DFT results

crystal	space group	system	method	remark	result
C4H8N3O4P	P1	-	HSE06+BSE	-	lowest direct exciton binding energy 1.896 eV; optical gap (lowest bright exciton) 3.022 eV; n at 589 nm including e–h interaction 1.808
La5SbTe4	I4/mmm	-	r2SCAN+rVV10	metallic, and in good metals electrons carry most of the heat	ratio of bulk to shear moduli (K/G) 2.17; P-wave velocity V_P 3.87 km s⁻¹; transverse speed of sound 2.07 km s⁻¹; average acoustic velocity 2.31 km s⁻¹; Θ_D 212 K; minimum lattice contribution to the thermal conductivity 0.42 W/m-K
C8H10N14O4	P-1	-	r2SCAN+rVV10	-	electron DOS effective mass 8.7 m0; 300 K effective density of conduction-band states N_C 6.5e+20 cm^-3; CB1–CB2 separation 0.62 eV; valence-band hole effective mass 2.1 m0; hole DOS effective mass 2.4 m0; valence-band effective DOS at 300 K 9.3e+19 cm^-3
Pt2CuAl	P4/mmm	-	DFT (r2SCAN)	-	Drude plasma energy ħΩ_p 4.31 eV; Fermi velocity v_F (rms) 7.42 ×10⁵ m/s; ρλ 20.5 ×10⁻¹⁶ Ω m²; minimum unscreened plasma frequency 3.79 eV; highest plasma frequency ω_p in any direction 5.18 eV; ρλ along the most favorable axis 15.5 ×10⁻¹⁶ Ω m²
ordered Sn0.25Ge0.5Si0.25Se1.75S0.25	P1	-	LAK	doubtful	hole eff. mass (directional harmonic avg.) 0.628 m0
Cr3Na3S8Si	R-3m	-	DFT (r2SCAN)	-	net spin moment 0.0 μB per atom
arsenolite (As4O6)	Fd-3m	-	r2SCAN+rVV10 shifted to the HSE06 gap	-	direct optical absorption onset E_onset at 10 μm⁻¹ 5.61 eV; direct-transition absorption coefficient α(589 nm) 0.00 per μm; ideal PCE at 0.5 μm absorber thickness (direct transitions only) 0.0 %
AlNi2Ta	P63/mmc	-	DFT (r2SCAN)	-	net spin moment 0.0 μB per atom
(101) GaHo5Tl2 surface	I4/mcm	-	DFT (r2SCAN)	-	vacuum work function 3.2 eV
ScNiIn	P-62m	-	DFT (r2SCAN)	-	bare conduction-electron plasma energy E_p 3.76 eV; smallest principal Drude plasma energy ħω_p 2.95 eV; lowest plasmon energy 13.13 eV; total solar absorptance of an opaque surface 44 %; luminous transmittance of a 10 nm thick film 23 %; spectral extent of optical hyperbolicity 0.00 eV
(10-13) Au2Bi3 surface	P63/mmc	-	r2SCAN+rVV10	perhaps lowered by a distortion	surface energy per unit area 0.7 J m-2
LaMg2NbN4	Pmn21	Eu on La's site	r2SCAN with HSE06 band edges	-	unpaired-spin count for q = 0 6; unpaired-spin count for q = -1 7
Ni3PdSi4	P21/m	Zn in dilute solid solution	DFT (r2SCAN)	it replaces Si	enthalpy of solution at saturation 0.26 eV; ΔV 0.8 Å³ per solute atom
AgMgSr4	P21/m	-	DFT (r2SCAN)	-	enthalpy of formation -0.1 eV/atom
HfCr3Ge2	P63/mmc	-	DFT (r2SCAN)	-	magnitude of e²qQ/h at the Ge site 23.5 MHz; highest-frequency Ge NQR line 3.92 MHz
ordered Ga0.5Al0.5As0.5Sb0.5	P3m1	at 4 GPa	DFT (LDA)	-	atomic volume 24 Å³/atom
AlF6NiTl	P312	+1.2% biaxial strain in the (0001) plane	mBJ	-	net spin moment 0.2 μB per atom
AuHfNZr	Cmcm	-	DFT (r2SCAN)	-	magnitude of e²qQ/h at the Zr site 7.18 MHz; highest-frequency Zr NQR line 2.03 MHz; electric field gradient V_zz at N -0.51 ×10²¹ V/m²; magnitude of e²qQ/h at the N site 0.255 MHz; highest-frequency N NQR line 0.197 MHz
O5S2Sm2Ti2	I4/mmm	F incorporated on the S sublattice, in the growth that favours it most	r2SCAN with HSE06 band edges	-	formation energy in the +1 charge state with the Fermi level at the valence band maximum -1.56 eV; formation energy in the 0 charge state with the Fermi level at the valence band maximum 0.41 eV
AuInO4Zn2	P63/mmc	-	DFT (r2SCAN)	-	computed band gap 0.4 eV
Y4PdBi	P21/m	-	DFT (r2SCAN)	-	N_4d(E_F) of Y in states/(eV·Y atom) 0.85; N_4d(E_F) of Pd in states/(eV·Pd atom) 0.12; N_6s(E_F) of Bi in states/(eV·Bi atom) 0.015; N_6p(E_F) of Bi in states/(eV·Bi atom) 0.12
Ga2Si2O7	C2/m	-	GLLB-SC	doubtful: the differences between the cells may be largely numerical noise or rounding	hole eff. mass (directional harmonic avg.) 1.662 m0
Zn2GeSiP4	I-4	-	r2SCAN+rVV10	-	net spin moment 0.0 μB per atom
(100) perovskite LaO3Tm surface	-	-	DFT (r2SCAN)	4f levels left out	surface ionization energy 5.5 eV
Al2Au2Th	P4/nmm	-	PBEsol with spin–orbit coupling	-	temperature coefficient of resistivity at 300 K 0.35 % per K; resistivity ρ at T = 77 K 5.4 uOhm cm; lowest 8 nm nanowire resistivity among the three axes at 300 K 35 uOhm cm; 300 K current-weighted mean free path of conduction electrons 6.5 nm; τ_Drude (300 K) 11 fs; electronic thermal conductivity LσT at 300 K (Wiedemann–Franz) 27 W/m-K
(011) Ca15Hf2O48Tc2Ti13 surface	P1	-	DFT (r2SCAN)	-	surface energy per unit area 1.3 J m-2
La3SbS6	Cmc21	Sb on S's site, site 8b at 0.16 0.24 0.78	r2SCAN+rVV10 with HSE06 band edges	further charges may be stable	trap level E_t − E_v (1+/1−) 1.04 eV; trap depth E_c − E_t (1+/1−) 0.95 eV
BC4CuN4	P-43m	-3% uniaxial strain along [001]	r2SCAN+D4	without LO-TO splitting	highest-frequency Γ mode without LO–TO splitting 2330 cm^-1
(101) chalcopyrite As2CdSi surface	I-42d	-	r2SCAN+rVV10	-	surface energy per unit area 0.9 J m-2
Mg2SeTe	P3m1	-	r2SCAN+rVV10 and r2SCAN	-	centre of the most intense infrared absorption band 259 cm^-1; I_IR of the strongest band 452 km/mol; total integrated IR intensity 1108 km/mol; frequency of the highest polar LO mode 327 cm^-1
Ag2C2O6Zn	R-3	-	r2SCAN shifted to the HSE06 gap	-	ordinary-ray index of refraction at a wavelength of 589 nm 1.95; RI at 589 nm (along c) 1.74
Li3O10Ti2V3	P1	-	r2SCAN+U	-	ρ_calc 3.91 g cm⁻³; formation energy ΔE_cp relative to the most competing phases 45 meV atom⁻¹